Mg3ZrIn4 (space group I4/mmm) by r2SCAN -> reflectance at 450 nm 66 %, reflectance at 550 nm 65 %, reflectance at 633 nm 62 %, reflectance at 650 nm 61 %